Computed values

D019 WCo3 was studied in r²SCAN, where its shear modulus equals 133 GPa and its Young's modulus equals 340 GPa.
Within r²SCAN+U, triclinic CuNi2TeO6 in P1, no. 1 is found to have a shear modulus of 66.7 GPa, a Young's modulus of 177 GPa, a Poisson ratio of 0.33, a crystal density of 6.37 g/cm^3, a bulk modulus of 166 GPa and a universal anisotropy index A^U of 0.46.
Within r²SCAN+U, monoclinic Ca2NiCoSi4O12 in C2, no. 5 is found to have a shear modulus of 66.5 GPa, a Young's modulus of 169 GPa, a Poisson ratio of 0.27, a crystal density of 3.78 g/cm^3, a bulk modulus of 117 GPa and a universal anisotropy index A^U of 0.42.
Within r²SCAN+U, double perovskite CaMnTi2O6 in P42mc, no. 105 is found to have a shear modulus of 104 GPa and a Young's modulus of 262 GPa.
orthorhombic Sc6Zn5Ge (scandium zinc germanide) in Cmmm, no. 65 was studied in r²SCAN, where its shear modulus equals 48.2 GPa, its Young's modulus equals 122 GPa, its Poisson ratio equals 0.26, its crystal density equals 5.03 g/cm^3, its bulk modulus equals 84.5 GPa and its universal anisotropy index A^U equals 1.3.
tetragonal La4SbTe2 in I-42d, no. 122 was studied in GGA-PBEsol, where its shear modulus equals 34 GPa and its Young's modulus equals 87 GPa.
Within r²SCAN, monoclinic Ba-Mg-Ga compound BaMg3Ga2 in C2/m, no. 12 is found to have a shear modulus of 24.3 GPa, a Young's modulus of 60.3 GPa, a Poisson ratio of 0.24, a crystal density of 3.78 g/cm^3, a bulk modulus of 39.3 GPa and a universal anisotropy index A^U of 0.79.
hexagonal CaNi3AgB (calcium nickel silver boride) in P6/mmm, no. 191 was studied in r²SCAN, where its shear modulus equals 56.4 GPa, its Young's modulus equals 147 GPa, its Poisson ratio equals 0.31, its crystal density equals 6.84 g/cm^3, its bulk modulus equals 126 GPa and its universal anisotropy index A^U equals 0.34.